| compound | space group | method | electrons per atom (filled shells, Al 3p) | band centre from the Fermi level (filled shells, Al 3p) [eV] |
|---|---|---|---|---|
| Ti9InAl2 | P4/mmm | r2SCAN meta-GGA | 2.6 | -2.49 |